First-principles data

crystal, space group, system, method, remark, result
SrB4O6F2, P-1, holes, HSE06 + SOC, "The holes are so heavy that they may hop rather than move in bands, which the calculation assumes", peak τ-scaled power factor σS²/τ at room temperature 7.7 ×10¹⁰ W/(m K² s); peak τ-scaled power factor σS²/τ at 600 K 6.4 ×10¹⁰ W/(m K² s); peak τ-scaled power factor σS²/τ at 900 K 6.1 ×10¹⁰ W/(m K² s)
BaPd₂O₃, No. 141, -, r2SCAN, -, electron effective mass m* 1.20 m₀